Computed values

According to r²SCAN+rVV10 shifted to the HSE06 gap, C12H14O3 (P-1) has a refractive index at long wavelengths of 1.63, an electronic permittivity of 2.66, a refractive index at 589 nm of 1.65, a birefringence at long wavelengths of 0.062, a birefringence at 589 nm of 0.070 and a Abbe number of 49.